First-principles data

Compound; Symmetry; Theory; Result
NpPd2Cs2Te4; C2/m; r2SCAN+rVV10; "band center ε_5f − EF of occupied Np states -0.86 eV; electron occupation of the 5s subshell per tellurium atom 1.7; band center ε_5s − EF of occupied Te states -11.06 eV; electron occupation of the 5p subshell per tellurium atom 4.5; band center ε_5p − EF of occupied Te states -2.53 eV"
Bi5InHg2; Cm; r2SCAN+rVV10; "band center ε_6s − EF of occupied Bi states -10.87 eV; electron occupation of the 6p subshell per bismuth atom 3.2; band center ε_6p − EF of occupied Bi states -2.72 eV"
Cu2La3S6; I4/mmm; r2SCAN; band center ε_3p − EF of occupied S states -3.59 eV
CePb2Tl3Te6; C2/m; r2SCAN+rVV10; band center ε_5p − EF of occupied Te states -1.70 eV
La4GeBi2Se; P2/m; r2SCAN+rVV10; band center ε_4p − EF of occupied Se states -3.77 eV
Bi3Se2S2; C2/m; r2SCAN+rVV10; band center ε_3p − EF of occupied S states -3.86 eV